First-principles data

C12H19Ga (P-1) by r2SCAN+rVV10 => calculated band gap 3.95 eV
InAl4P4Sb (R3m), +3% uniaxial strain along [11-20], other dimensions held by PET-OMat-S (machine-learned potential) => lowest optical phonon at the zone centre (negative if imaginary) 40.45 cm⁻¹
LaRhSn (P6̄2m) by Eliashberg theory (on r2SCAN's linear response, with PBEsol's spin-orbit correction) => coherence length without defects in r2SCAN, with any correction for spin-orbit coupling 25 nm, product of λ and the phonons' mean square energy in r2SCAN, with any correction for spin-orbit coupling 139 meV², logarithmic mean energy of the phonons that couple in r2SCAN, with any correction for spin-orbit coupling 10.7 meV
InₓGa₁₋ₓAs (x = 0.8125)–In₀.₃₇₅Ga₀.₆₂₅As₀.₆₈₇₅Sb₀.₃₁₂₅ heterointerface, pseudomorphic on InP(001) by HSE06 + SOC => electron barrier from the first layer into the second 0.282 eV, hole barrier from the first layer into the second -0.268 eV, calculated first layer's gap 0.421 eV, calculated second layer's gap 0.435 eV
MgAl2O4 (P4122) by r²SCAN => electronic permittivity by r2SCAN 2.96; vs lab value: MgAl2O4 (Fd-3m): electronic permittivity = 3 (from n squared)
BeCuAgGeS4 (I-4), on the lattice of BeCuAgGeSe4 by LDA (remark: doubtful: the gap is so narrow that the bands may be crossed or inverted) => calculated smallest direct gap 0.028 eV
YBiMoO6 (P-31c) by r2SCAN shifted to the HSE06 gap => refractive index at 589 nm (across c) 2.75, refractive index at 589 nm (along c) 2.71
Sr₂BiIrO₆ (R3̄) by r²SCAN (remark: has imaginary modes; may be too low, without LO-TO splitting) => highest phonon frequency 661 cm-1
Li7Ag32InO2F38 (P-4), no spin by r²SCAN => volume 13.0 Å³/atom
Ir₇Rh (Fm3̄m) by GFN1-xTB (tight binding) => lowest optical phonon at the zone centre (negative if imaginary) 88.60 cm⁻¹
Ta₂W₃Mo₂ (C2/m), neutral interstitial nitrogen, 28-atom simulation cell, with respect to the elemental phases by GGA-PBEsol => formation energy -0.45 eV
BiMnBr₅ (C2/c) by r2SCAN+U+rVV10 => distance to the next valence band of its spin 0.17 eV
LaSc(BO₃)₂ (R3̄) by r²SCAN => volume 11.8 Å³/atom
MgLaNO (P4/mmm) by vdW-DF3-opt1 => elastic constant C44 82.96 GPa, Poisson's ratio (Hill average) 0.259, longitudinal speed of sound in a polycrystal 6.498 km/s, transverse speed of sound in a polycrystal 3.708 km/s, elastic Debye temperature 495.1 K
Y₂CoRhAl (Imm2) by r2SCAN + SOC => orbital moments (spins along b, Co) 0.056 μB, orbital moments (spins along b, Rh) 0.007 μB
kyanite (Al₂SiO₅) (P1̄), at T = 300 K by r²SCAN => median free path (heat carriers) 86 nm, median speed (heat carriers) 5.9 km/s, median lifetime (heat carriers) 14 ps
magnesium hafnate (R3c) by HSE => calculated least direct gap 6.93 eV, density 7.32 g/cm³, energy above competing phases 29 meV/atom
CaLa4Y (P4/mmm) by r²SCAN (remark: metallic, and in good metals electrons carry most of the heat) => bulk over shear modulus 1.59, longitudinal sound speed 2.97 km/s, transverse sound speed 1.74 km/s, mean sound speed 1.93 km/s, Debye temperature 170 K, minimum lattice thermal conductivity 0.32 W/(m K)
CuSnSb (P3m1) by HSE => density of states within about 0.4 eV of the Fermi level 0.357 states/eV per atom
Zr₃Ti₂NbN₆ (P3m1) by MACE-MPA-0 (machine-learned potential) => formation energy -1.60 eV/atom
KNaSmNbO5 (P4/nmm) by r²SCAN => volume 14.8 Å³/atom
ErZrCo₂ (Fm3̄m) by HISS => calculated band gap 0.00 eV
potassium calcium bromide (Cmcm), -0.75% equibiaxial strain in (001) by HSE06+BSE => binding energy of the lowest direct exciton 0.772 eV, energy of the lowest bright exciton 4.897 eV, refractive index at 589 nm with excitons 1.911
Na₅AgI₄ (I4/mmm) by r2SCAN's bands fitted to HSE06's (with spin-orbit coupling) => band gap of the bands used, in HSE06 with spin-orbit coupling 1.43 eV
V₂W(022̄1) (P3̄m1) by r²SCAN => work function 4.17 eV
t-zirconia, lanthanum replacing zirconium by r2SCAN with HSE06 band edges => unpaired electrons (charge +1) 0.00, unpaired electrons (charge 0) 1, unpaired electrons (charge -1) 0.00
Cu2WO4 (P-1) by r²SCAN => energy above hull 54 meV/atom, cohesive energy 5.36 eV/atom, density 7.10 g/cm³, formation energy with spin-orbit coupling -1.480 eV/atom
indium arsenate (Cmcm) by r²SCAN => electron mass (along a) 0.28 m_e, electron mass (along b) 0.31 m_e, electron mass (along c) 0.35 m_e
CaCu₂AgAs₂ (P3̄m1) by r²SCAN => interband ε2 (0.5 eV) 36, interband ε2 (0.75 eV) 23, interband ε2 (1 eV) 9.5, interband ε2 (1.25 eV) 6.7, interband ε2 (1.5 eV) 9.0, interband ε2 (2 eV) 8.1
double perovskite Ba₂YReO₆ by HSE => calculated least direct gap 1.32 eV
W (110)/Nb₂O₅ (111) by r2SCAN+rVV10 (remark: this method failed a lab check: a work of adhesion's change between two substrates) => work of separation 2.03 J/m², work of adhesion (at most twice the metal's surface energy) 2.03 J/m², contact angle 119 degrees
Ca4N2Se (Cmcm) by r²SCAN => mean longitudinal polar phonon 43 meV